Computed values

When a zircon-type ThSiO4 (100)/hexagonal MoTe2 (0001) junction is calculated with r²SCAN+rVV10, the work of separation is 0.449 J/m², the shortest distance across is 3.12 Å and the interface dipole is 0.217 eV.
When a B3 BeTe (110)/hexagonal BN (0001) junction is calculated with r²SCAN+rVV10, the work of separation is 0.235 J/m², the shortest distance across is 3.54 Å and the interface dipole is 0.167 eV.
When a L12-ordered CuAu3 (111)/trigonal CaMg2N2 (0001) junction is calculated with r²SCAN+rVV10 (remark: this method failed a lab check: work of separation), the work of separation is 1.27 J/m².
We ran r²SCAN+rVV10 on Pt3Sn(111) on LiYF4(101) (scheelite structure) (remark: this method failed a lab check: a work of adhesion's change between two substrates) and found that its work of separation is 0.460 J/m², its work of adhesion (at most twice the metal's surface energy) is 0.463 J/m² and its contact angle is 137 degrees.